Simulation summary

Compound	Space group	System	Theory	Remark	Result
Al2CO	R-3m	-	r2SCAN with spin–orbit coupling	The undoped crystal's own electrons and holes change the coefficient by 10 μV/K or more up to 10¹⁸ per cm³ at 900 K, and the second set's often at heavier doping and lower temperature too. Those values hang on the gap, and on giving electrons and holes the same relaxation time. r2SCAN usually makes a gap too narrow. HSE06 gives these bands a gap of 1.76 eV	Seebeck tensor component S_aa at 900 K without doping -101 μV K⁻¹; intrinsic Seebeck coefficient along the c axis at 900 K -760 μV K⁻¹
Sr3AsSb	Pmmn	(100)-oriented surface, d_slab = 4.7 Å	mBEEF	-	valence band maximum below the vacuum level 2.99 eV
Sr3Y2BiCu3FeO12	Amm2	-	r2SCAN with spin–orbit coupling	-	spin-only magnetisation 0.16 T
Gd4CuCr6O24	P1	-	r²SCAN	-	D_calc 5.27 g cm⁻³; energy of cohesion 5.48 eV atom⁻¹
YFeB	P4/nmm	+3% biaxial strain in (001), no Poisson relaxation	GGA-PBEsol	-	computed energy gap 0.00 eV
Sr3BN3	P4/mmm	-	r2SCAN+SOC	-	heat of formation -1.11 eV atom⁻¹
BaSr2ZrO5	Immm	n-type conduction	HSE06 with spin–orbit coupling	-	S at carrier concentration 1e+18 cm⁻³ and T = 300 K -528 μV K⁻¹; S at carrier concentration 1e+19 cm⁻³ and T = 300 K -332 μV K⁻¹; S at carrier concentration 1e+20 cm⁻³ and T = 300 K -157 μV K⁻¹; S at carrier concentration 1e+21 cm⁻³ and T = 300 K -48 μV K⁻¹
Y2Zn2Ga	C2/m	-	r²SCAN	-	resistivity × MFP, worst axis 30.0 ×10⁻¹⁶ Ω m²
TlBaVO4	Pnma	-	r²SCAN	-	V_zz(Tl) -3.62 ×10²¹ V/m²; Tl quadrupolar asymmetry parameter η_Q 0.29; V_zz(Ba) -14.1 ×10²¹ V/m²; Ba quadrupolar asymmetry parameter η_Q 0.60; Ba quadrupolar coupling constant C_Q (absolute value) 80.5 MHz; highest-frequency Ba NQR line 42.6 MHz
γ-eucryptite (LiAlSiO4)	Pc	-	r²SCAN	-	stiffness coefficient c46 -10.7 GPa
Ag2BeSnSe4	I-4	Se vacancy, in the growth that favours it most	r2SCAN+rVV10 with HSE06 band edges	further charges may be stable	formation energy at the VBM for charge state 0 1.48 eV
K3PbIn3Br8	R-3m	-	r2SCAN+rVV10	-	heat of formation -1.25 eV atom⁻¹